Simulation summary

Compound  Symmetry  System  Functional  Remark  Result
Ca2Ga2GeO7  P21  -  r²SCAN  -  electronic contribution to the dielectric constant 3.15; ionic dielectric constant ε_ion 11.0; refractive index 1.77; optical anisotropy Δn 0.012; reflectance in the transparent region below the gap 0.078; optical polarizability 16.1 Å³ per formula unit
Fe4RhIr3  Pmmm  -  r²SCAN  -  largest on-site spin moment (sphere-integrated) 3.39 μ_B
MgPd6In5  Cmmm  -  r²SCAN  -  Pd–In nearest-neighbor distance 2.78 angstrom; Mg–Pd nearest-neighbor distance 2.81 angstrom
CaSc2S4  Pnma  electrons  HSE06 with spin–orbit coupling  -  maximum PF/τ at 300 K 4.2 ×10¹⁰ W/(m K² s); maximum PF/τ at 600 K 14 ×10¹⁰ W/(m K² s); maximum PF/τ at 900 K 26 ×10¹⁰ W/(m K² s)
NaCu3Se2  C2/m  -  r2SCAN+rVV10  -  net magnetic moment μ 0.00 Bohr magnetons per atom
AgCrSe4  P2/m  -  HSE  doubtful  calculated energy band gap 0.26 eV
Ag6AuZn  Amm2  -  r²SCAN  -  n(Ag 4d) per atom summed over filled states 9.9; Ag 4d-band center vs. E_F (occupied states) -4.83 eV; n(Au 5d) per atom summed over filled states 9.8; Au 5d-band center vs. E_F (occupied states) -4.49 eV; n(Zn 3d) per atom summed over filled states 10; Zn 3d-band center vs. E_F (occupied states) -7.61 eV
In5NiRh4  P4/mmm  -  r²SCAN  metallic, and in good metals electrons carry most of the heat  B/G ratio 2.80; longitudinal elastic wave velocity (v_l) 4.76 km/s; shear sound velocity 2.34 km/s; mean acoustic wave velocity 2.63 km/s; characteristic Debye temperature Θ 309 K; glass limit of κ_lat 0.82 W/m·K
Ge4Na3Pd4  I-43m  -  r²SCAN  -  volume 20.2 Å3/atom
amorphous In38Zn36Ga26 oxide  -  -  r2SCAN with HSE06's shift  a learned potential made the glass  index of refraction (n) for 633 nm light 2.054
1T-hafnium disulfide  -  free-standing 2D crystal, number of layers: 1  PBE0@PBE  -  conduction band minimum below the vacuum level 4.38 eV
Ni2Pd9Se  P4/mmm  -  r²SCAN  doubtful: it includes the strain energy of another functional's geometry  formation energy per atom 0.03 eV/atom
AuCuGa2Zr2  P3m1  -  r²SCAN  -  D(E_F) 0.27 per eV per atom
hexagonal lanthanum oxide  -  Pt_i diffusion, q = 0  HSE  -  migration barrier in the (0 0 1) plane 1.13 eV
As6Ga5In  P-4m2  -  HSE  -  calculated lowest direct band-gap energy E_dir 1.102 eV
fluorite-type purple plague  -  -  HSE  -  DOS within ~0.4 eV of E_F 0.258 states/eV per atom